Computed values

| compound | space group | theory | result |
|---|---|---|---|
| NiSn$_2$ | #225 | DFT (LDA) | volume of the conventional unit cell (12 atoms) 230.7 Å³ |
| Li$_2$RaZn$_2$O$_4$ | #12 | DFT-PBEsol | volume of the conventional unit cell 220.1 Å³; number of formula units Z 2 |
| NiPt$_3$Al | #8 | EAM (force field) | volume of the conventional unit cell (10 atoms) 141.2 Å³ |
| Ti$_2$N (dititanium nitride) | #227 | DFT-r2SCAN | volume of the conventional unit cell 592.8 Å³; number of atoms in the cell 48 |